Calculated properties

Q: What does HSE06 give for the Mg-N pair (Mg(Zr)–N(O)) in monoclinic ZrO2 (remark: Mg_Zr–N_O(+5) has rearranged away from the named sites; Mg_Zr–N_O(+5) may not be converged; shallow levels aren't counted)?
A: The most positive stable net charge is 5 e.